DFT results

Compound  Space group  Theory  Largest longitudinal e [C/m²]  Largest longitudinal d [pC/N]  Largest shear d [pC/N]  Size of hydrostatic d [pC/N]  Largest longitudinal g [mV m/N]  Largest thickness coupling k2 [%]
MgCdSn2As4  I-4  r²SCAN+rVV10 and r²SCAN  0.06  1.0  2.1  0.0  8.0  0.0
PbSnTe2  R3m  r²SCAN+rVV10 and r²SCAN  2.77  80.2  88.1  60.6  133  33.3